Li2BaBr4 [I-42d] was studied in r2SCAN+rVV10, where its E above hull equals 54 meV atom⁻¹, its cohesion energy equals 3.66 eV atom⁻¹ and its D_calc equals 3.78 g/cm3.